We ran r2SCAN+rVV10 on Br8CeCsK2 (P2/m) and found that its energy above hull is 29 meV/atom, its cohesive energy is 3.34 eV/atom, its states at Fermi level is 0.14 per eV per atom, its unenhanced Sommerfeld coefficient is 4.0 mJ/(mol K²) and its density is 4.02 g/cm³.

We ran r2SCAN meta-GGA on Mo4TaW4 (I4/mmm) and found that its energy above hull is 3 meV/atom, its cohesive energy is 7.00 eV/atom, its states at Fermi level is 0.40 per eV per atom, its unenhanced Sommerfeld coefficient is 8.46 mJ/(mol K²), its density is 15.01 g/cm³ and its formation energy with spin-orbit coupling is -0.066 eV/atom.

We ran r2SCAN meta-GGA on MnP3 (Pnma) and found that its energy above hull is 34 meV/atom, its cohesive energy is 3.69 eV/atom, its states at Fermi level is 0.40 per eV per atom, its unenhanced Sommerfeld coefficient is 3.80 mJ/(mol K²) and its density is 4.18 g/cm³.

When Mo2Pt (C2/m) is calculated with r2SCAN meta-GGA, the energy above hull is 94 meV/atom, the cohesive energy is 5.79 eV/atom, the states at Fermi level is 0.61 per eV per atom, the unenhanced Sommerfeld coefficient is 4.35 mJ/(mol K²), the density is 13.95 g/cm³ and the formation energy with spin-orbit coupling is -0.135 eV/atom.

When a (11-20)-oriented surface of Co3Ru (P-6m2) (film 3.8 angstroms in thickness) is calculated with PBEsol+DMFT, the electronic heat capacity coefficient γ is 134.88 mJ/(mol K²).

We ran PBEsol+DMFT on CoFe (P-3m1) (remark: not the ground state) and found that its electronic heat capacity coefficient γ is 29.50 mJ/(mol K²).

We ran PBEsol+DMFT on Ru5NiSi6 (C2/m) (+2% uniaxial strain along [010]) and found that its electronic heat capacity coefficient γ is 16.88 mJ/(mol K²).

When Zr3CO4 (P21/m) is calculated with PET-MAD, harmonic, on a structure that the potential relaxed and DFT didn't, the ratio of the lowest phonon gap's upper edge to its lower (1 if there is no gap) by a learned potential is 1, the zero-point energy by a learned potential is 68.6 meV per atom and the vibrational entropy at 298 K by a learned potential is 140.8 J/(mol K).

We ran PET-MAD, harmonic, on a structure that the potential relaxed and DFT didn't on Br8GeSb (P-1) and found that its ratio of the lowest phonon gap's upper edge to its lower (1 if there is no gap) by a learned potential is 1.73, its zero-point energy by a learned potential is 20.5 meV per atom and its vibrational entropy at 298 K by a learned potential is 504 J/(mol K).

When V3MoSe8 (Pm) is calculated with r2SCAN+rVV10, the energy above hull is 24 meV/atom, the cohesive energy is 4.34 eV/atom, the states at Fermi level is 0.12 per eV per atom, the unenhanced Sommerfeld coefficient is 3.4 mJ/(mol K²) and the density is 5.97 g/cm³.

We ran r2SCAN meta-GGA on Fe4Ga3Ti (Pmmm) and found that its energy above hull is 128 meV/atom, its cohesive energy is 4.10 eV/atom, its states at Fermi level is 0.46 per eV per atom, its unenhanced Sommerfeld coefficient is 8.72 mJ/(mol K²) and its density is 7.48 g/cm³.

We ran r2SCAN meta-GGA on HfIrTi (Imma) and found that its energy above hull is 0.0 meV/atom, its cohesive energy is 6.90 eV/atom, its states at Fermi level is 0.67 per eV per atom, its unenhanced Sommerfeld coefficient is 4.77 mJ/(mol K²), its density is 13.5 g/cm³ and its formation energy with spin-orbit coupling is -0.851 eV/atom.

We ran PBEsol+DMFT on MoNSiW (Pmm2) and found that its electronic heat capacity coefficient γ is 4.308 mJ/(mol K²).

When HfNbNiP (P21/m) is calculated with r2SCAN meta-GGA, the energy above hull is 22 meV/atom, the cohesive energy is 6.13 eV/atom, the states at Fermi level is 0.67 per eV per atom, the unenhanced Sommerfeld coefficient is 6.32 mJ/(mol K²), the density is 9.83 g/cm³ and the formation energy with spin-orbit coupling is -0.922 eV/atom.

We ran r2SCAN meta-GGA on VCr2Rh5 (I4/mmm) and found that its energy above hull is 86 meV/atom, its cohesive energy is 5.06 eV/atom, its states at Fermi level is 1.05 per eV per atom, its unenhanced Sommerfeld coefficient is 19.84 mJ/(mol K²) and its density is 10.25 g/cm³.

When Y3Zn2 (P4/mbm) is calculated with r2SCAN meta-GGA, the energy above hull is 49 meV/atom, the cohesive energy is 3.33 eV/atom, the states at Fermi level is 0.51 per eV per atom, the unenhanced Sommerfeld coefficient is 6.00 mJ/(mol K²) and the density is 5.22 g/cm³.